RbLi2F3 in I4/mmm, (100) surface, 9.6 Å film by DFT-PBEsol -> surface energy σ 0.4 J m-2
ordered Ag₂Mg₀.₈₇₅Zn₀.₁₂₅GeO₄ in I-4, no. 82, (101) surface by DFT (r2SCAN) -> surface energy σ 0.8 J m-2
Pd3B in C2/m, (10-1) surface by DFT (r2SCAN) -> surface energy σ 1.4 J m-2
GaAlSSe₂ in Cc, no. 9, (010) surface, 11.5 Å film by DFT (r2SCAN) -> surface energy σ 0.4 J m-2
FeRuIrGe in P2₁/m, no. 11, (012) surface by DFT (r2SCAN) -> surface energy σ 1.7 J m-2
TaNbCrRu in P4mm, no. 99, (110) surface, 8.7 Å film by MS-PBEl (remark: doubtful: it includes the strain energy of another functional's geometry) -> surface energy σ 2.9 J m-2
Ta₁₃W₃ in Amm2, no. 38, (011) surface by r²SCAN+rVV10 -> surface energy σ 3.2 J m-2
Pb₃SSe₂ in P-3m1, no. 164, (11-20) surface, 6.4 Å film by DFT-PBEsol -> surface energy σ 0.6 J m-2